formula & symmetry & method & result \\
\hline
RbK₃Cu₁₂Se₈ & Pm & r²SCAN & magnetic moment per formula unit 0.00 μB \\
Zr2Ag3 & P4/nmm & r²SCAN & net moment 0.00 μB/formula unit \\